[HSE06 hybrid DFT] triclinic CaB2ZrS3O3 (P1, no. 1): theoretical smallest direct gap = 3.466 eV, VRH shear modulus G = 32.62 GPa, Young's modulus E in the Hill approximation = 82.54 GPa, Poisson's ratio νH in the Hill approximation = 0.265, longitudinal sound velocity vl (polycrystalline) = 5.651 km/s, speed of sound (shear waves, polycrystal) = 3.194 km/s